DFT results

## K$_2$CaZr(C$_2$O$_4$)$_4$·8H$_2$O (space group I$\bar{4}$, tetragonal)
DFT (r2SCAN) results
refractive indices for light polarised (across c): 1.551
refractive indices for light polarised (along c): 1.549

## BeNaSb (space group P4/nmm, tetragonal), on the lattice of NaBeAs
DFT (r2SCAN) results
remark: doubtful: two programs disagree under PBEsol
electron effective mass: 0.46 electron masses

## Sn$_2$Zr (space group Fddd, orthorhombic)
DFT (r2SCAN) results
interband ε2 (0.5 eV): 31
interband ε2 (0.75 eV): 40
interband ε2 (1 eV): 27
interband ε2 (1.25 eV): 26
interband ε2 (1.5 eV): 27
interband ε2 (2 eV): 22

## Ba3As3P3N8O6 (space group P1)
DD-RSH-CAM+SOC results
calculated band gap: 6.57 eV

## KCuZrS3 (space group Cmcm)
hybrid DFT (HSE06) results
magnetic moment: 0.00 μB per atom

## AlB$_4$N$_5$ (space group Imm2, orthorhombic), at 12 GPa
DFT (r2SCAN) results
calculated smallest direct gap: 3.884 eV

## NiLaGe (space group I4$_1$md, tetragonal)
DFT-PBEsol results
bulk modulus: 98 GPa

## Zn$_2$La$_2$O$_5$ (space group Pnma, orthorhombic), N$_\text{O}$ center, site 4c at 0.4 0.25 0.88, in the growth that favours it most
r2SCAN with HSE06 band edges results
remark: further charges may be stable
formation energy with Fermi level at valence band top (charge +1): 3.50 eV
formation energy with Fermi level at valence band top (charge 0): 2.83 eV
formation energy with Fermi level at valence band top (charge -1): 3.13 eV

## Li3Ce3HfSe8 (space group R-3m)
r2SCAN+rVV10 results
energy above hull: 36 meV/atom
cohesive energy: 4.91 eV/atom
density: 5.42 g/cm³
formation energy with spin-orbit coupling: -1.824 eV/atom

## BiCeK$_2$Se$_4$ (space group P2/m, monoclinic)
r2SCAN+rVV10 results
field gradient Vzz (Bi): 4.47 ×10²¹ V/m²
field gradient's asymmetry (Bi): 0.76
quadrupole coupling size (Bi): 45.6 MHz
highest NQR line (Bi): 7.24 MHz

## AlCrVC (space group P$\bar{6}$m2, hexagonal)
DFT (r2SCAN) results
states at the Fermi level: 0.43 per eV per atom

## magnesium hydroxide fluoride (space group Pnma, orthorhombic)
DFT (r2SCAN) results
rms displacement at 298 K (Mg, a): 0.075 Å
rms displacement at 298 K (Mg, b): 0.073 Å
rms displacement at 298 K (Mg, c): 0.088 Å
rms displacement at 298 K (O, a): 0.084 Å
rms displacement at 298 K (O, b): 0.082 Å
rms displacement at 298 K (O, c): 0.083 Å

## Ti6O (space group P-31m), at 300 K
DFT (r2SCAN) results
remark: metallic, and in good metals electrons carry most of the heat; the lattice part leaves out scattering by electrons, so may be too high
electronic thermal conductivity by Wiedemann Franz at 300 K: 11 W/(m K)
lattice thermal conductivity (a): 14 W/(m K)
lattice thermal conductivity (b): 14 W/(m K)
lattice thermal conductivity (c): 17 W/(m K)
experiment: Ti6O (phase not stated): thermal conductivity 4.39 W/(m K) (300 to 1100 K)

## Zn$_2$Cu$_9$Si$_2$ (space group I$\bar{4}$3m, cubic)
DFT (r2SCAN) results
volume: 12.0 Å³ per atom

## Zn$_2$Ni$_3$La$_2$ (space group C2/m, monoclinic)
DFT (r2SCAN) results
mean Bader charge (La): 1.28 e
mean Bader charge (Ni): -0.72 e
mean Bader charge (Zn): -0.20 e

## CdZn4S3Se2 (space group R3m), on the lattice of MgZn4S3Se2
DFT-PBEsol results
lowest optical phonon at the zone centre (negative if imaginary): 34.46 cm⁻¹